Simulation summary

Hf4NiP (100) [P4/mcc, #124], terminated by half a plane of P over Hf; DFT (r2SCAN); outer atoms move out from slab middle (P) -0.26 Å
Cs5Ge3 (10-1) [C2, #5]; DFT (r2SCAN) (remark: perhaps lowered by a distortion); surface energy 0.2 J/m²
LiV3I8 [R-3m, #166]; r²SCAN+U+rVV10; volume 32 Å³ per atom
TmMg7B16 [P6/mmm, #191]; DFT (PBEsol); density 3.64 g/cm³; energy above competing phases 20 meV/atom; states at Fermi level 0.23 per eV per atom